| formula | symmetry | theory | result |
|---|---|---|---|
| monoclinic In₂RuSbO₈ | P2/c | DFT-r2SCAN | crystallographic density Dx 6.77 g/cc; decomposition energy (negative if stable) 3 meV/atom; cohesive energy 4.58 eV/atom |
| orthorhombic BaZn₂As₂ | - | HSE06 with spin–orbit coupling | intrinsic electron or hole concentration at 600 K 2.1e+16 cm⁻³; intrinsic electron or hole concentration at 900 K 4.6e+17 cm⁻³ |